La2Ru2Ga3 (P-1) was studied in DFT (r2SCAN) (remark: metallic, and in good metals electrons carry most of the heat), where its Pugh's ductility index (B/G) equals 3.18, its P-wave velocity VP equals 4.16 km s⁻¹, its shear-wave speed cs equals 1.96 km s⁻¹, its Debye velocity equals 2.20 km s⁻¹, its Debye temperature θD equals 240 K and its amorphous limit of the lattice thermal conductivity equals 0.60 W/m-K. Ba4N2F (R-3m) was studied in r2SCAN+rVV10 (remark: metallic, and in good metals electrons carry most of the heat), where its Pugh's ductility index (B/G) equals 4.22, its P-wave velocity VP equals 2.79 km s⁻¹, its shear-wave speed cs equals 1.18 km s⁻¹, its Debye velocity equals 1.34 km s⁻¹, its Debye temperature θD equals 132 K and its amorphous limit of the lattice thermal conductivity equals 0.31 W/m-K.